DFT results

Compound, Symmetry, System, Functional, Result
tetragonal InAuAgTi, I-4m2, -, r2SCAN, 11 component of the elastic stiffness tensor in Voigt notation 188 GPa; 12 component of the elastic stiffness tensor in Voigt notation 57.9 GPa; 13 component of the elastic stiffness tensor in Voigt notation 113 GPa; 33 component of the elastic stiffness tensor in Voigt notation 124 GPa; 44 component of the elastic stiffness tensor in Voigt notation 68.9 GPa; 66 component of the elastic stiffness tensor in Voigt notation 9.7 GPa
MgV3N, Pm-3m, -, HSE06, calculated VBM–CBM gap 0.00 eV
orthorhombic Ge2HfSiO8, Pmmm, -, r2SCAN, K0 256 GPa
Mo3CsTe3, -, "(10-10) slab, t ≈ 9 Å, outermost Cs atoms replaced with Rb", PBEsol, calculated VBM–CBM gap 0.00 eV